Calculated properties

[PET-OMat-S (machine-learned potential)] TiMo2 (Fmmm): cell volume = 191.0 Å³, number of formula units Z = 4
[DFT (r2SCAN)] rhombohedral Ga15 Li15 Mg2 O32 (R-3m, No. 166): unit cell volume (hexagonal axes) = 1692 Å³, number of atoms in the cell = 192
[DFT (PBEsol)] cubic Ga1 Ir1 Ti1 Zn1 (F-43m, No. 216): unit-cell volume = 226.7 Å³, number of formula units Z = 4
[DFT (r2SCAN)] monoclinic Au2 Cu2 Ga1 (C2/c, No. 15): volume of the unit cell = 292.6 Å³, number of formula units Z = 4
[DFT (r2SCAN)] orthorhombic Nb1 P1 Se1 (Immm, No. 71): unit-cell volume = 211.2 Å³, number of atoms in the cell = 12, volume per atom = 17.60 Å³
[PET-OMat-S (machine-learned potential)] MnFe2PtPd2 (P2/m) (remark: not the ground state): cell volume = 85.32 Å³, number of formula units Z = 1, volume per atom = 14.22 Å³
[MACE-MPA-0 (machine-learned potential)] tetragonal Ge1 O8 Sn2 Zr1 (I-4, No. 82): cell volume V = 270.9 Å³, number of atoms in the cell = 24
[DFT (LDA)] trigonal C1 Hf1 Mo1 N1 (P3m1, No. 156): unit cell volume = 42.91 Å³, number of formula units Z = 1, volume per atom = 10.73 Å³
[DFT (r2SCAN)] CsYMgTe3 (Cmcm): unit cell volume (24 atoms) = 921.8 Å³
[DFT (r2SCAN)] hexagonal Ca1 Pt1 (P6_3/mmc, No. 194): unit cell volume = 96.28 Å³, number of formula units Z = 2
[DFT (PBEsol)] orthorhombic Co1 Ge1 Mn1 (Cmcm, No. 63): unit cell volume = 140.8 Å³, number of atoms in the cell = 12, volume per atom = 11.74 Å³
[r²SCAN+rVV10] trigonal Nb1 Se2 Te2 W1 (P3m1, No. 156): volume of the conventional unit cell = 288.7 Å³, number of formula units Z = 2
[DFT (PBE)] cubic F6 Hf1 Ni1 (Fm-3m, No. 225): unit cell volume (32 atoms) = 521.9 Å³
[PET-OMat-S (machine-learned potential)] Pb2HgSe3 (Immm): conventional cell volume = 338.3 Å³, number of formula units Z = 2
[DFT (LDA)] Zr10SiAsSb6 (P-31m): cell volume V (18 atoms) = 362.7 Å³, volume per atom = 20.15 Å³
[DFT (PBEsol)] monoclinic Al3 As6 Ga2 In1 (Cm, No. 8): conventional cell volume = 565.8 Å³, number of atoms in the cell = 24
[DFT (PBEsol)] tetragonal Cu2 Rh1 Sc1 (P4/mmm, No. 123): unit cell volume (4 atoms) = 54.70 Å³
[r²SCANh] orthorhombic Ba1 Cd1 O2 (Pnma, No. 62): volume of the conventional unit cell (16 atoms) = 269.0 Å³
[DFT (r2SCAN)] cubic Cs2 I6 Li1 Rh1 (Fm-3m, No. 225): volume of the conventional unit cell = 1527 Å³, number of formula units Z = 4, volume per atom = 38.17 Å³
[WC] cubic Mg1 O1 Zr3 (Pm-3m, No. 221): unit cell volume = 90.10 Å³, number of atoms in the cell = 5
[r²SCAN+U] La4MgMo2O12 (P-1): volume of the conventional unit cell (19 atoms) = 259.2 Å³, volume per atom = 13.64 Å³
[DFT (LDA)] tetragonal Au4 Ba1 O4 Sr1 (I-4m2, No. 119): conventional cell volume (20 atoms) = 347.4 Å³
[DFT (r2SCAN)] hexagonal As1 Ge1 Se4 W2 (P-6, No. 174): unit cell volume = 1118 Å³, number of formula units Z = 6
[revPBE+D3] rhombohedral Cd1 Hg1 Te2 (R3m, No. 160): volume of the unit cell (hexagonal axes) = 426.5 Å³, number of formula units Z = 3